{"formula": "α-FeSi2/Si(001) interface", "measured": "FeSi2 on Si: Schottky barrier for electrons = 0.68 eV (n-type Si)", "xc": "r²SCAN with HSE06 band edges", "Schottky barrier Φn [eV]": 0.703, "Schottky barrier Φp [eV]": 0.416}
{"formula": "ordered LaBr2I0.5Cl0.5", "sg": "No. 38", "xc": "HSE06", "remark": "doubtful: it relaxed to a cell whose proportions differ from the given one's by over 8%", "bulk modulus B [GPa]": 9}
{"formula": "InI", "sg": "Cmcm", "xc": "HSE06 + spin-orbit coupling", "Seebeck coefficient along a at zero doping and T = 900 K [μV/K]": -285, "intrinsic Sbb(900 K) [μV/K]": -320, "intrinsic c-axis thermopower at 900 K [μV/K]": 160}
{"formula": "ordered Mg0.5Zn0.5Ni3N", "sg": "No. 225", "xc": "r2SCAN", "Drude plasma energy ħΩ_p [eV]": 3.43, "root mean square (RMS) electron velocity on the Fermi surface [×10⁵ m/s]": 3.14, "electrical resistivity times electron MFP [×10⁻¹⁶ Ω m²]": 14.3}
{"formula": "Zr3Rh2PdZn2Al", "sg": "No. 38", "xc": "r2SCAN", "elastic modulus c44 [GPa]": 43.7, "elastic modulus c55 [GPa]": 62.8, "elastic modulus c66 [GPa]": 69.8}
{"formula": "ordered InAs0.5P0.5", "sg": "No. 122", "case": "positive charge carriers (holes)", "xc": "HSE06 + spin-orbit coupling", "thermopower S with 1e+18 carriers/cm³ at 600 K [μV/K]": 576, "thermopower S with 1e+19 carriers/cm³ at 600 K [μV/K]": 380, "thermopower S with 1e+20 carriers/cm³ at 600 K [μV/K]": 202, "thermopower S with 1e+21 carriers/cm³ at 600 K [μV/K]": 82}
{"formula": "tungsten boride (W3B2)", "sg": "No. 127", "case": "(100) surface, W-terminated, with B beneath", "xc": "r2SCAN", "direction-averaged surface stress (tensile positive) [N/m]": 4.1}
{"formula": "Ag(100)/HfSiO4(110) Schottky contact", "xc": "r²SCAN+rVV10 with HSE06 band edges", "remark": "this method failed a lab check: a barrier's change between two metals on one substrate", "Schottky barrier Φn [eV]": 2.07, "Schottky barrier Φp [eV]": 5.22}